ZnGa2SnAs4 [I-42m] by r²SCAN+rVV10 → magnetic moment per formula unit 0.00 μB
orthorhombic CoVO₄ [Cmcm] by r2SCAN meta-GGA → total spin moment 0.00 μB/formula unit
tetragonal CaPbTi₂O₆ [P4mm] by r2SCAN meta-GGA → total magnetic moment per formula unit 0.00 μ_B
hexagonal RaAu₂ [P6/mmm] by r2SCAN meta-GGA → net moment 0.00 μB/formula unit
tetragonal AgMg₂InTe₄ [I4̄] by r2SCAN meta-GGA → magnetic moment 0.00 μB/formula unit
Ti4MnBi2 [I4/mcm] by r²SCAN+rVV10 → total spin moment 0.96 μB/formula unit
hexagonal NbSe₂ [P6₃/mmc] by r²SCAN+rVV10 → net magnetic moment 0.00 μB per formula unit
orthorhombic BaSiO₂(OH)₂ [Fdd2] by DFT (PBE) → net magnetic moment 0.00 μB per formula unit
rhombohedral Hf₃Zn₂C₂ [R3̄m] by r2SCAN meta-GGA → total magnetic moment per formula unit 0.00 μ_B
trigonal TlBiF₄ [P3₁21] by DFT (PBE) → total spin moment 0.00 μB/formula unit
tetragonal V₂MnB₂ [P4/mbm] by r2SCAN meta-GGA → magnetic moment 0.00 μB/formula unit
PbSiO4 [I41/amd] by r2SCAN meta-GGA → total magnetic moment 0.00 μB per formula unit
tetragonal SrIBrF [I4/mmm] by r2SCAN meta-GGA → net magnetic moment 0.00 μB/formula unit
cubic PaCo₃ [Pm3̄m] by r2SCAN meta-GGA → magnetic moment per formula unit 1.47 μB
La2Co [P-3m1] by r2SCAN meta-GGA → total magnetic moment 2.0 μB/formula unit
monoclinic NiRuO₃(OH) [Pm] by r²SCAN+U → total magnetic moment per formula unit 0.00 μB